Computed values

CdZn2O3 (cadmium zinc oxide) [P63mc] (at the lattice parameters of MgZn2O3) was studied in PBEsol (remark: doubtful: the gap is so narrow that the bands may be crossed or inverted), where its computed minimum direct band gap equals 0.085 eV.
Within r2SCAN+rVV10 shifted to the HSE06 gap, Cs3Cd2SnCl9 (cesium cadmium tin chloride) [P-3m1] is found to have a refractive index in the long-wavelength limit of 1.90, an ε∞ of 3.63, a refractive index n (λ = 589 nm) of 1.99, a double refraction at long wavelengths of 0.007, an optical anisotropy Δn (589 nm) of 0.008 and an energy at which direct absorption first reaches 1 per micrometre of 3.38 eV.